Simulation summary

1. Ta2O5 (Pmma): r²SCAN shifted to the HSE06 gap onset of direct absorption at 1 per μm 4.32 eV, computed onset above band gap 0.82 eV, onset of direct absorption at 10 per μm 4.67 eV, direct absorption at 589 nm 0.00 per μm, efficiency of an ideal solar cell 0.5 μm thick by direct absorption 0.0 %
2. C2H8N4O3 (P21/c): r²SCAN+rVV10 shifted to the HSE06 gap onset of direct absorption at 1 per μm 7.03 eV, computed onset above band gap 0.10 eV, onset of direct absorption at 10 per μm 7.16 eV, direct absorption at 589 nm 0.00 per μm, efficiency of an ideal solar cell 0.5 μm thick by direct absorption 0.0 %
3. Cs2RbGaBr4 (Imma): r²SCAN+rVV10 shifted to the HSE06 gap onset of direct absorption at 1 per μm 4.37 eV, computed onset above band gap 0.21 eV, onset of direct absorption at 10 per μm 4.98 eV, direct absorption at 589 nm 0.00 per μm, efficiency of an ideal solar cell 0.5 μm thick by direct absorption 0.0 %
4. C10H10Br2N6O2Zn (P2_1/m): r²SCAN+rVV10 shifted to the HSE06 gap onset of direct absorption at 1 per μm 3.40 eV, computed onset above band gap 0.15 eV, onset of direct absorption at 10 per μm 3.74 eV, direct absorption at 589 nm 0.00 per μm, efficiency of an ideal solar cell 0.5 μm thick by direct absorption 1.7 %
5. Sr2Mn3O8 (C2/m): r²SCAN+U shifted to the HSE06 gap onset of direct absorption at 1 per μm 3.61 eV, computed onset above band gap 0.35 eV, onset of direct absorption at 10 per μm 4.07 eV, direct absorption at 589 nm 0.00 per μm, efficiency of an ideal solar cell 0.5 μm thick by direct absorption 1.0 %
6. BaHg2TcF8 (P-1): r²SCAN shifted to the HSE06 gap onset of direct absorption at 1 per μm 4.34 eV, computed onset above band gap 0.20 eV, onset of direct absorption at 10 per μm 5.78 eV, direct absorption at 589 nm 0.00 per μm, efficiency of an ideal solar cell 0.5 μm thick by direct absorption 0.0 %
7. Al2TiI4Br4 (C2/m): r²SCAN+U+rVV10 shifted to the HSE06 gap onset of direct absorption at 1 per μm 4.07 eV, computed onset above band gap 1.13 eV, onset of direct absorption at 10 per μm 4.25 eV, direct absorption at 589 nm 0.00 per μm, efficiency of an ideal solar cell 0.5 μm thick by direct absorption 0.6 %
8. RbSrPuBr6 (P-31c): r²SCAN+rVV10 shifted to the HSE06 gap onset of direct absorption at 1 per μm 5.45 eV, computed onset above band gap 1.91 eV, onset of direct absorption at 10 per μm 6.12 eV, direct absorption at 589 nm 0.00 per μm, efficiency of an ideal solar cell 0.5 μm thick by direct absorption 0.1 %
9. RbMnICl2 (P2_1/m): r²SCAN+U+rVV10 shifted to the HSE06 gap onset of direct absorption at 1 per μm 5.18 eV, computed onset above band gap 0.04 eV, onset of direct absorption at 10 per μm 5.38 eV, direct absorption at 589 nm 0.00 per μm, efficiency of an ideal solar cell 0.5 μm thick by direct absorption 0.0 %
10. BaCdP4O12 (P2_1/c): r²SCAN shifted to the HSE06 gap onset of direct absorption at 1 per μm 7.00 eV, computed onset above band gap 0.39 eV, onset of direct absorption at 10 per μm 7.82 eV, direct absorption at 589 nm 0.00 per μm, efficiency of an ideal solar cell 0.5 μm thick by direct absorption 0.0 %
11. rhombohedral NaNbO3 (R3c): r²SCAN shifted to the HSE06 gap onset of direct absorption at 1 per μm 4.57 eV, computed onset above band gap 0.27 eV, onset of direct absorption at 10 per μm 5.06 eV, direct absorption at 589 nm 0.00 per μm, efficiency of an ideal solar cell 0.5 μm thick by direct absorption 0.0 %
12. YIn3Br6 (P2_1/c): r²SCAN+rVV10 shifted to the HSE06 gap onset of direct absorption at 1 per μm 3.56 eV, computed onset above band gap 0.17 eV, onset of direct absorption at 10 per μm 3.65 eV, direct absorption at 589 nm 0.00 per μm, efficiency of an ideal solar cell 0.5 μm thick by direct absorption 1.0 %
13. Pt(NH3)2Cl2 (P-1): r²SCAN+rVV10 shifted to the HSE06 gap onset of direct absorption at 1 per μm 4.58 eV, computed onset above band gap 1.41 eV, onset of direct absorption at 10 per μm 5.08 eV, direct absorption at 589 nm 0.00 per μm, efficiency of an ideal solar cell 0.5 μm thick by direct absorption 0.2 %
14. BaZrF6 (P2_1/c): r²SCAN shifted to the HSE06 gap onset of direct absorption at 1 per μm 8.93 eV, computed onset above band gap 0.14 eV, onset of direct absorption at 10 per μm 9.11 eV, direct absorption at 589 nm 0.00 per μm, efficiency of an ideal solar cell 0.5 μm thick by direct absorption 0.0 %
15. Fr2SiS4 (C2/m): r²SCAN+rVV10 shifted to the HSE06 gap onset of direct absorption at 1 per μm 4.05 eV, computed onset above band gap 0.31 eV, onset of direct absorption at 10 per μm 4.22 eV, direct absorption at 589 nm 0.00 per μm, efficiency of an ideal solar cell 0.5 μm thick by direct absorption 0.1 %
16. InPS4 (P-1): r²SCAN+rVV10 shifted to the HSE06 gap onset of direct absorption at 1 per μm 3.03 eV, computed onset above band gap 0.19 eV, onset of direct absorption at 10 per μm 3.47 eV, direct absorption at 589 nm 0.00 per μm, efficiency of an ideal solar cell 0.5 μm thick by direct absorption 3.9 %
17. RbLiMnTe2 (I-4m2): r²SCAN+rVV10 shifted to the HSE06 gap onset of direct absorption at 1 per μm 3.14 eV, computed onset above band gap 0.38 eV, onset of direct absorption at 10 per μm 3.41 eV, direct absorption at 589 nm 0.00 per μm, efficiency of an ideal solar cell 0.5 μm thick by direct absorption 2.9 %
18. HoAlTeO6 (P-31c): r²SCAN shifted to the HSE06 gap (remark: 4f levels left out) onset of direct absorption at 1 per μm 5.90 eV, computed onset above band gap 0.31 eV, onset of direct absorption at 10 per μm 6.19 eV, direct absorption at 589 nm 0.00 per μm, efficiency of an ideal solar cell 0.5 μm thick by direct absorption 0.0 %
19. UPCl10 (P-1): r²SCAN+rVV10 shifted to the HSE06 gap onset of direct absorption at 1 per μm 5.02 eV, computed onset above band gap 1.25 eV, onset of direct absorption at 10 per μm 5.14 eV, direct absorption at 589 nm 0.00 per μm, efficiency of an ideal solar cell 0.5 μm thick by direct absorption 0.0 %
20. K2Li2SiO4 (P-1): r²SCAN shifted to the HSE06 gap onset of direct absorption at 1 per μm 6.77 eV, computed onset above band gap 0.87 eV, onset of direct absorption at 10 per μm 7.41 eV, direct absorption at 589 nm 0.00 per μm, efficiency of an ideal solar cell 0.5 μm thick by direct absorption 0.0 %
21. C3HClS3 (P21/c): r²SCAN+rVV10 shifted to the HSE06 gap onset of direct absorption at 1 per μm 3.08 eV, computed onset above band gap 0.06 eV, onset of direct absorption at 10 per μm 3.20 eV, direct absorption at 589 nm 0.00 per μm, efficiency of an ideal solar cell 0.5 μm thick by direct absorption 3.7 %
22. FeVO4 (P-1): r²SCAN+U+rVV10 shifted to the HSE06 gap onset of direct absorption at 1 per μm 3.54 eV, computed onset above band gap 0.08 eV, onset of direct absorption at 10 per μm 3.72 eV, direct absorption at 589 nm 0.00 per μm, efficiency of an ideal solar cell 0.5 μm thick by direct absorption 1.1 %
23. K2Cr3Cl2F6 (P2_1/c): r²SCAN+U shifted to the HSE06 gap onset of direct absorption at 1 per μm 4.41 eV, computed onset above band gap 0.39 eV, onset of direct absorption at 10 per μm 5.95 eV, direct absorption at 589 nm 0.00 per μm, efficiency of an ideal solar cell 0.5 μm thick by direct absorption 0.0 %
24. Fr3LuF6 (I4/m): r²SCAN shifted to the HSE06 gap+SOC onset of direct absorption at 1 per μm 7.95 eV, computed onset above band gap 1.35 eV, onset of direct absorption at 10 per μm 9.34 eV, direct absorption at 589 nm 0.00 per μm, efficiency of an ideal solar cell 0.5 μm thick by direct absorption 0.0 %
25. Sm3ReO8 (P2_1/c): r²SCAN shifted to the HSE06 gap (remark: 4f levels left out) onset of direct absorption at 1 per μm 3.12 eV, computed onset above band gap 0.07 eV, onset of direct absorption at 10 per μm 3.38 eV, direct absorption at 589 nm 0.00 per μm, efficiency of an ideal solar cell 0.5 μm thick by direct absorption 3.2 %
26. CsNaCeF6 (P-31c): r²SCAN shifted to the HSE06 gap onset of direct absorption at 1 per μm 5.74 eV, computed onset above band gap 0.26 eV, onset of direct absorption at 10 per μm 6.00 eV, direct absorption at 589 nm 0.00 per μm, efficiency of an ideal solar cell 0.5 μm thick by direct absorption 0.0 %
27. La6MgSn2S14 (P3): r²SCAN shifted to the HSE06 gap onset of direct absorption at 1 per μm 3.34 eV, computed onset above band gap 0.30 eV, onset of direct absorption at 10 per μm 3.60 eV, direct absorption at 589 nm 0.00 per μm, efficiency of an ideal solar cell 0.5 μm thick by direct absorption 1.9 %
28. Rb2HfIBr5 (I4mm): r²SCAN shifted to the HSE06 gap+SOC onset of direct absorption at 1 per μm 3.53 eV, computed onset above band gap 0.14 eV, onset of direct absorption at 10 per μm 3.88 eV, direct absorption at 589 nm 0.00 per μm, efficiency of an ideal solar cell 0.5 μm thick by direct absorption 1.2 %